Zr-V-Ru compound Zr<sub>2</sub>V<sub>3</sub>Ru (P6<sub>3</sub>/mmc), 99Ru Mössbauer parameters / r2SCAN meta-GGA / isomeric shift of ruthenium referred to Ru metal 0.34 mm/s / Ru quadrupole coupling constant 0.76 mm/s / V<sub>zz</sub> at the Ru nucleus 9.79 ×10²¹ V/m² / EFG asymmetry parameter η at the Ru site 0.01
Pd6AuH3 (P1) / r2SCAN meta-GGA / average Bader volume of Pd 15.2 Å^3 / average Bader volume of Au 18.2 Å^3 / average Bader volume of H 2.7 Å^3
AgAs2CuK4 (C2/m) / r2SCAN+rVV10 / max. phonon frequency 278 cm-1 / ω<sub>LO</sub>,max at Γ 278 cm-1 / ⟨ω<sub>ph</sub>⟩ 115 cm-1 / Debye temperature θ<sub>D</sub> from the average phonon frequency 220 K / largest gap in the phonon spectrum 41 cm-1 / energy of zero-point lattice vibrations 21.4 meV atom⁻¹
Sc-Hf-Al compound ScHf<sub>2</sub>Al<sub>3</sub> (Imma) / r2SCAN meta-GGA / total magnetic moment per atom 0.10 μB/atom
lanthanum hafnium cobalt boride LaHfCo<sub>6</sub>B<sub>4</sub> (Pmmm) / r2SCAN meta-GGA / maximum integrated spin magnetization within an atomic sphere 0.66 Bohr magnetons
NbN(10-10) [P-6m2]/GaP(110) [F-43m] interface / r2SCAN+rVV10 / shortest interatomic distance across the interface 1.76 Å / interface dipole (ID) 1.39 eV
Ce-Au-Al compound CeAuAl<sub>3</sub> (I4mm) / r2SCAN meta-GGA / cell volume per atom 20.4 Å³ per atom
CrF5 (C2/c) / r2SCAN+U+rVV10 shifted to the HSE06 gap / long-wavelength refractive index 1.90 / high-frequency dielectric constant 3.62 / index of refraction n for 589 nm light 2.01 / zero-frequency electronic birefringence Δn(0) 0.274 / birefringence at 589 nm 0.326 / energy at which direct absorption first reaches 1 per micrometre 2.50 eV
calcium rhodium aluminum arsenide CaRhAl<sub>4</sub>As<sub>2</sub> (R-3m) / r2SCAN meta-GGA / formation energy per atom -0.85 eV/atom
magnesium iridium platinum boride Mg<sub>2</sub>Ir<sub>5</sub>PtB<sub>2</sub> (P4/mbm) / r2SCAN meta-GGA / unscreened free-electron (Drude) plasma energy 4.05 eV / smallest principal value of unscreened ħω_p 2.81 eV / lowest plasmon energy 16.99 eV / plasmonic quality factor −ε<sub>1</sub>/ε<sub>2</sub> at 633 nm 0.00 / solar absorptance α<sub>s</sub> (opaque) 42 % / daylight transmission at 10 nm thickness 19 %
Li3AlH6 (R-3), (11-20) surface, ending in half a plane of Li over 2 H, from the bulk band edges / HSE06 hybrid DFT / surface ionization potential (IP) 5.18 eV
CdI2-type VI<sub>2</sub> (10-13), I termination above I, V and I, from the bulk band edges / r2SCAN+U+rVV10 / surface electron affinity χ 3.45 eV
Sc<sub>2</sub>Se<sub>3</sub>(001) [Fddd]/Bi<sub>2</sub>Sn<sub>2</sub>O<sub>7</sub>(110) [Fd-3m] interface / r2SCAN+rVV10 / interfacial work of separation 0.75 J m⁻² / shortest interatomic distance across the interface 1.99 Å / interface dipole (ID) 0.50 eV
Pt<sub>3</sub>S<sub>2</sub>Se<sub>2</sub>Te<sub>2</sub> (110) (C2/m), 11.0 Å thick film / DFT (PBEsol) / mean nearest-neighbour (NN) spacing 2.417 Å / distance between the top and bottom atomic planes of the slab 9.565 Å / minimum atomic pair distance r<sub>min</sub> 2.268 Å
VP<sub>2</sub>O<sub>6</sub> (C2/c) / r2SCAN+U / Pugh's ratio B/G 1.62 / longitudinal acoustic velocity 7.01 km s⁻¹ / transverse speed of sound 4.08 km s⁻¹ / mean sound velocity v<sub>m</sub> 4.53 km s⁻¹ / Debye temp. 594 K / minimum lattice thermal conductivity 1.6 W m-1 K-1
amorphous Zn<sub>0.6</sub>Y<sub>0.4</sub>O<sub>1.2</sub> deposited on ML WS<sub>2</sub> / r2SCAN meta-GGA (remark: a learned potential made the glass; this method failed its lab check) / volumetric mass density of the gate dielectric 5.219 g/cm3 / relative permittivity of the insulating film at optical frequencies 3.886
tin molybdenum oxide SnMoO<sub>4</sub> (I4<sub>1</sub>md) / r2SCAN meta-GGA / d(log moment)/d(log volume) 0.27 / bulk modulus B 227 GPa
potassium lithium protactinium sulfide KLi<sub>3</sub>Pa<sub>4</sub>S<sub>12</sub> (Im-3) / r2SCAN meta-GGA / sulfur 3p band centre (filled states only, valence band top at zero) -1.46 eV
ErDyGeCl<sub>2</sub> (P3m1) / r2SCAN+rVV10 / density of states effective mass for electrons 0.98 m0 / N<sub>c</sub> at 300 K 2.4e+19 cm⁻³ / gap to the next-higher conduction band 2.45 eV / hole mass 0.95 m0 / valence-band density-of-states effective mass 2.3 m0 / VB effective density of states at 300 K 8.7e+19 cm⁻³
MgAl(HPO<sub>4</sub>)(PO<sub>4</sub>)·2H<sub>2</sub>O (P2<sub>1</sub>) / r2SCAN meta-GGA / vibrational free energy at 50 K 151 meV atom⁻¹ / vibrational free energy at 100 K 150 meV atom⁻¹ / vibrational free energy at 200 K 144 meV atom⁻¹ / vibrational free energy at 298 K 133 meV atom⁻¹ / vibrational free energy at 600 K 72 meV atom⁻¹ / vibrational free energy at 1000 K -54 meV atom⁻¹
CrZn4 (I4/m) / r2SCAN meta-GGA / hyperbolic spectral bandwidth Δ(ħω) 0.00 eV / mean ε2 over 800–2500 nm (interband only, no Drude term) 46
KHf2S4 (P2/m) / r2SCAN+rVV10 / CIE 1976 lightness 48 / CIELAB red-green coordinate a* 2 / yellowness (b*) -20 / C* 20
zirconium aluminum boride ZrAl<sub>2</sub>B<sub>28</sub> (P1) / r2SCAN meta-GGA / effective hole mass along a direction 20 degrees from the crystallographic b axis 0.55 m0 / hole effective mass at 11° from [101] 2.1 m0 / effective hole mass along a direction tilted 24° from the normal to the b–c plane 4.5 m0
Y-Zr compound Y<sub>5</sub>Zr (Amm2) / r2SCAN meta-GGA / shear modulus of elasticity 27.3 GPa / E-modulus 68.4 GPa / lateral contraction ratio ν 0.25 / theoretical density 4.72 g/cm3 / bulk modulus B 46.3 GPa / universal anisotropy index A^U 0.04